First-principles data

According to r2SCAN+U, VSrO3 in P4/mbm has an average atomic basin volume of strontium from Bader analysis of 15.1 Å3, an average atomic basin volume of vanadium from Bader analysis of 6.7 Å3 and an average atomic basin volume of oxygen from Bader analysis of 11.9 Å3. At the r2SCAN shifted to the HSE06 gap level, MgZn2N2 in P-3m1 shows a long-wavelength index of refraction of 2.52, a high-frequency dielectric constant of 6.36, an index of refraction n for 589 nm light of 2.67, a long-wavelength birefringence of 0.184, a Δn at 589 nm of 0.429 and a photon energy at which the direct absorption coefficient reaches 1 μm⁻¹ of 1.48 eV. According to r2SCAN+rVV10, BaAg2Cs3Cl9 in P-3m1 has an enthalpy of formation of -1.78 eV per atom. According to r2SCAN with hybrid band edges, Ti2Y2O7 on Ge7Sn (remark: a learned potential made the glass; this method failed its lab check) has a CBO (Ti2Y2O7 relative to Ge7Sn) of 2.305 eV and a VBO (barrier for holes) of 2.897 eV. According to vdW-DF-cx, Ni5CuGa4 in P4/mmm (remark: doubtful: it includes the strain energy of another functional's geometry) has an enthalpy of formation of -0.30 eV per atom. At the r2SCAN+rVV10 level, BiSnP in C2/m shows a density of electronic states at εF of 0.41 per eV per atom. At the MVS level, SnIr7 in Fm-3m (uniaxial strain ε = +0.8% along [110]) shows a DOS within ~0.2 eV of EF of 0.653 states/eV per atom. According to DFT-r2SCAN, Cr5Mo11 in Pm has a net spin moment of 0.02 Bohr magnetons per atom.